First-principles data

## Ca2LiPt4Ge3 (P-4m2)
r²SCAN results
theoretical E_g: 0.0 eV

## Ti6CoNi2 (Amm2)
r²SCAN results
theoretical E_g: 0.0 eV

## YIr6Ge3Si (P-6m2)
r²SCAN results
theoretical E_g: 0.0 eV

## niobium dioxide fluoride (Ima2)
HSE results
theoretical E_g: 3.7 eV
expt.: NbO2F (ReO3 type, Pm-3m): optical gap 3.1 eV (diffuse reflectance)

## BaTiRuO6 (P312)
r²SCAN results
theoretical E_g: 0.4 eV

## GaNbO4 (C2/m), +1.5% biaxial strain in the (001) plane, other dimensions held
HSE results
theoretical E_g: 5.0 eV

## AgBi2TaO6 (P2_1/c)
r²SCAN results
theoretical E_g: 2.3 eV

## RbKAl2Cl8 (R-3)
HSE results
theoretical E_g: 6.9 eV

## GeSi7C8 (R3m)
HSE results
theoretical E_g: 2.5 eV

## alpha-PbBiVO5
HSE results
theoretical E_g: 4.0 eV

## AgNS3 (R3m)
HSE results
theoretical E_g: 0.0 eV

## Cs2PbAs2S6 (P-3m1)
HSE results
theoretical E_g: 0.4 eV